{"formula": "Au5Ag", "sg": "Cmmm, no. 65", "case": "[010] axis strained uniaxially by +1%", "xc": "PET-OMAD-S (machine-learned potential)", "energy difference ΔE with respect to the unstrained lattice [meV/atom]": 0.273, "longitudinal stress in uniaxial tension (+) or compression (−) [GPa]": 0.527}
{"formula": "TiSnO4", "sg": "I41md, no. 109", "case": "Cr on the Sn site (Cr_{Sn}), in the growth regime where the defect forms most readily", "xc": "r2SCAN with HSE06 band edges", "ΔHf (EF = E_VBM + Eg/2) [eV]": 0.26}
{"formula": "ScFe3Co8Ga4", "sg": "R-3m, no. 166", "xc": "DFT-r2SCAN", "total magnetic moment per atom [Bohr magnetons per atom]": 0.99}
{"formula": "Cd3TeS2", "sg": "Fdd2, no. 43", "xc": "DFT-HSE06", "computed min. direct gap [eV]": 1.67, "computed SOC-corrected band gap [eV]": 1.56}
{"formula": "AgGa7Al3", "sg": "P3m1, no. 156", "xc": "DFT-r2SCAN", "shortest Ga–Al distance [angstrom]": 2.66, "shortest Ag–Al distance [angstrom]": 2.73}
{"formula": "orthorhombic AgF2", "case": "at a temperature of 300 K", "xc": "DFT-r2SCAN", "median MFP of heat-carrying phonons [nm]": 7.0, "thermal-conductivity-weighted median phonon group velocity [km s⁻¹]": 1.9, "median τph (heat carriers) [ps]": 3.6}
{"formula": "Ca3MgGe4O12", "sg": "Pm, no. 6", "xc": "DFT-PBEsol", "ρ [g/cm3]": 5.117, "average nearest-neighbour interatomic distance [angstrom]": 1.972, "lattice parameter a [angstrom]": 5.196, "b [angstrom]": 7.422, "unit cell dimension c [angstrom]": 5.277, "lattice angle β of the conventional cell [°]": 90.22}
{"formula": "Y2CdGe2", "sg": "P4/mbm, no. 127", "case": "holes", "xc": "HSE06 + SOC", "max. power factor/τ (T = 600 K) [×10¹⁰ W/(m K² s)]": 0.066, "max. power factor/τ (T = 900 K) [×10¹⁰ W/(m K² s)]": 0.92}
{"formula": "BaLaO2I", "sg": "I4mm, no. 107", "xc": "MACE-MPA-0 (machine-learned potential)", "GH [GPa]": 12.22, "VRH Young's modulus [GPa]": 32.91, "c11 [GPa]": 86.20, "c12 [GPa]": 19.15, "c13 [GPa]": 15.16, "c33 [GPa]": 57.37}
{"formula": "TiZr on top of a-HfO2", "xc": "r2SCAN with HSE06 band edges", "remark": "a learned potential made the glass; doubtful", "Schottky barrier to the valence band [eV]": 4.30}
{"formula": "K2TeCl4I2", "sg": "I4/m", "xc": "DFT-PBEsol", "lowest zone-centre optic mode frequency (negative when imaginary) [1/cm]": 26.64, "mean high-frequency relative permittivity": 3.992, "directionally averaged long-wavelength refractive index": 1.998, "refractive index difference ne − no": 0.316}
{"formula": "Sr6MgRu2O12", "sg": "C2/m, no. 12", "case": "at a temperature of 600 K", "xc": "DFT-r2SCAN", "third-order anharmonic force in classically sampled thermal configurations as a percent of the harmonic force": 21, "percentage contribution of four-phonon processes to the scattering of heat-carrying phonons": 20}
{"formula": "LaYSe3(011) surface", "sg": "Pnma, no. 62", "xc": "r2SCAN+rVV10", "γ_surf [J m⁻²]": 0.73}
{"formula": "B2 YZn", "sg": "Pm-3m, no. 221", "xc": "DFT-r2SCAN", "Drude plasma frequency [eV]": 4.51, "√⟨v_F²⟩ [×10⁵ m/s]": 4.32, "ρλ [×10⁻¹⁶ Ω m²]": 11.3}
{"formula": "CdAl2O4", "sg": "P21/m, no. 11", "case": "ε_biax = +2% in the (001) plane, all other strains zero", "xc": "PET-MAD-S 1.6 (machine-learned potential)", "energy difference ΔE with respect to the unstrained lattice [meV/atom]": 10.61, "average in-plane stress (σxx + σyy)/2 (tensile > 0) [GPa]": 7.879}
{"formula": "Li2CaMgCl6", "sg": "R3, no. 146", "xc": "DFT-r2SCAN", "hull distance [meV/atom]": 24, "E_coh [eV/atom]": 3.75, "ρ [g/cm3]": 2.23}